{"compound": "orthorhombic Pb2ZrTiO6 (lead zirconate titanate 50/50)", "space_group": "Pmm2", "method": "r²SCAN", "unit-cell volume [Å³]": 138.4, "number of atoms in the cell": 10}
{"compound": "Ga4SnS7", "space_group": "Pc", "method": "vdW-DF3-opt2", "unit-cell volume (Z = 2) [Å³]": 553.0}